| formula | space group | method | lowest ω$_{opt}$(Γ) (< 0 if imaginary) [1/cm] |
|---|---|---|---|
| Ag2CuSiS2Se2 | C2 | PET-MAD-S 1.6 (machine-learned potential) | 43.03 |